According to r2SCAN+rVV10, the magnesium zinc telluride Mg3ZnTe4 (P-43m, No. 215) has a rigidity modulus of 15 GPa and an E of 40 GPa.
At the r2SCAN+rVV10 level, the indium tin antimonide InSn3Sb (Imma, No. 74) shows a rigidity modulus of 24 GPa and an E of 64 GPa.
According to r2SCAN+rVV10, the nickel palladium selenide Ni2PdSe6 (C2/m, No. 12) has a rigidity modulus of 27.4 GPa, an E of 71.6 GPa, a Poisson ratio of 0.31, a calculated density of 6.89 g cm⁻³, a bulk modulus of 50.9 GPa and a universal anisotropy of 3.6.
At the r2SCAN+U level, the gallium vanadium oxide Ga2V2O7 (C2/c, No. 15) shows a rigidity modulus of 52.2 GPa, an E of 138 GPa, a Poisson ratio of 0.32, a calculated density of 4.48 g cm⁻³, a bulk modulus of 125 GPa and a universal anisotropy of 0.57.
At the r2SCAN level, La2P3N7 (C2/c, No. 15) shows a rigidity modulus of 92.9 GPa, an E of 235 GPa, a Poisson ratio of 0.27, a calculated density of 5.23 g cm⁻³, a bulk modulus of 165 GPa and a universal anisotropy of 0.85.
According to r2SCAN, the sodium mercury tin sulfide Na2HgSnS4 (I-4, No. 82) has a rigidity modulus of 8 GPa and an E of 23 GPa.
According to r2SCAN, BC2P (Pna21, No. 33) has a rigidity modulus of 298 GPa and an E of 661 GPa.
At the r2SCAN+U level, V(SO4)F (P-1, No. 2) shows a rigidity modulus of 38.2 GPa, an E of 94.0 GPa, a Poisson ratio of 0.23, a calculated density of 3.24 g cm⁻³, a bulk modulus of 54.7 GPa and a universal anisotropy of 2.0.
At the PBEsol level, the lutetium manganese carbide LuMnC (P42/mmc, No. 131) shows a rigidity modulus of 82 GPa and an E of 203 GPa.
According to r2SCAN, intermetallic NbMnFe4 (F-43m, No. 216) has a rigidity modulus of 100 GPa, an E of 249 GPa, a Poisson ratio of 0.24, a calculated density of 7.81 g cm⁻³, a bulk modulus of 161 GPa and a universal anisotropy of 0.04.
At the r2SCAN+rVV10 level, the gallium aluminum tin telluride GaAlSnTe (Cc, No. 9) shows a rigidity modulus of 26 GPa and an E of 66 GPa.
According to r2SCAN, the lead telluride PbTe2 (I4/mcm, No. 140) has a rigidity modulus of 16 GPa and an E of 42 GPa.
According to r2SCAN, intermetallic Li4Pm2TlAl (R-3m, No. 166) has a rigidity modulus of 33.9 GPa and an E of 81 GPa.
According to r2SCAN, Mg4CuAg3 (P4/mmm) has a rigidity modulus of 33.7 GPa, an E of 87.5 GPa, a Poisson ratio of 0.30, a calculated density of 5.80 g cm⁻³, a bulk modulus of 72.2 GPa and a universal anisotropy of 2.5.
At the r2SCAN+U+rVV10 level, MnMoTeO6 (P21212) shows a rigidity modulus of 32 GPa and an E of 83 GPa.
According to r2SCAN+rVV10, the chromium rhodium telluride CrRhTe4 (P2/m, No. 10) has a rigidity modulus of 16.8 GPa, an E of 45.1 GPa, a Poisson ratio of 0.34, a calculated density of 7.36 g cm⁻³, a bulk modulus of 45.4 GPa and a universal anisotropy of 1.7.